Computed values

rhombohedral Cs2AcU3O12 (cesium actinium uranium oxide) (R-3m) by DFT-HSE06 → calculated single-spin-channel band gap 4.08 eV
tetragonal CuZn2MnSe4 (copper zinc manganese selenide) (I-42m) by DFT-HSE06 → calculated single-spin-channel band gap 3.10 eV
tetragonal Ca2NiCoO6 (calcium nickel cobalt oxide) (I4/m) by DFT-HSE06 → calculated single-spin-channel band gap 2.19 eV
trigonal Cs3RbMn2Br9 (cesium rubidium manganese bromide) (P-3m1) by DFT-HSE06 → calculated single-spin-channel band gap 4.64 eV
TlReBr6 (C2/c) by DFT-HSE06 → calculated single-spin-channel band gap 1.59 eV
rhombohedral BiMgNi2O6 (bismuth magnesium nickel oxide) (R3) by DFT-HSE06 → calculated single-spin-channel band gap 2.78 eV
Co3Rh4O12 (Im-3) by DFT-HSE06 → calculated single-spin-channel band gap 2.06 eV
tetragonal MnFe3N4 (manganese iron nitride) (I-42m) by DFT-HSE06 → calculated single-spin-channel band gap 1.99 eV